Formula & Space group & Method & Mean interatomic distance between iodine and its 2 nearest neighbouring atoms [Å] & Mean interatomic distance between bromine and its 2 nearest neighbouring atoms [Å] \\
\hline
Pd$_2$Te$_2$I$_3$Br & Pm & r2SCAN+D3(BJ) & 3.010 & 2.708 \\